Compound & Symmetry & Theory & Remark & Result \\
\hline
Na$_{4}$Tl$_{2}$Fe$_{3}$O$_{6}$ & C2/c & PBE+U & - & total spin moment 0.00 μB per formula unit \\
Ni16CoSi7O32 & P-43m & r2SCAN+U & the magnetic order is undecided & total magnetic moment per formula unit 11.00 μB \\
Zr$_{2}$Co$_{2}$FeNi & C2/m & optB86b-vdW & another spin order may be lower & magnetic moment 2.64 μB/formula unit \\
RbTiSSe & Pmm2 & DFT (PBE) & another spin order may be lower & total magnetic moment 1.00 μB per formula unit \\
CuNb$_{2}$O$_{6}$ (copper niobate) & Pbcn & r2SCAN+U & - & total magnetic moment per formula unit 0.00 μB \\
Ca$_{2}$Co$_{3}$O$_{8}$ & P$\bar{1}$ & r2SCAN+U+rVV10 & the magnetic order is undecided & total spin moment per formula unit 1.00 μB \\
Na2ZnSi2O6 & Fdd2 & r2SCAN meta-GGA & - & magnetic moment per formula unit 0.00 μB \\
Ba3HfTa2S9 & P63/mmc & r2SCAN meta-GGA & - & total magnetization 0.00 μB per formula unit \\
BaSr$_{2}$Mn$_{2}$Si$_{4}$O$_{14}$ & C2 & r2SCAN meta-GGA & the magnetic order is undecided & total spin moment per formula unit 8.00 μB \\
Co$_{6}$ZnGaPb$_{4}$ & P6/mmm & r2SCAN meta-GGA & doubtful: the cell isn't fully relaxed; another spin order may be lower & total magnetization 9.47 μB per formula unit \\
CaGaSi & P-6m2 & DFT (PBEsol) & - & net magnetic moment 0.00 μB per formula unit \\
FeAlPb & I4mm & WC & another spin order may be lower & total magnetic moment 1.54 μB/formula unit \\
ZrSnO$_{4}$ & Cmmm & r2SCAN meta-GGA & - & net moment per formula unit 0.00 μB \\
Pd$_{3}$B & C2/m & r2SCAN meta-GGA & - & total spin moment per formula unit 0.00 μB \\
Bi1 F1 H2 O2 & #59 & r2SCAN+D4 & - & net magnetic moment 0.00 μB/formula unit \\
Co$_{15}$Ni$_{2}$Pb & P4/nmm & r2SCAN meta-GGA & - & total magnetic moment 28.56 μB/formula unit \\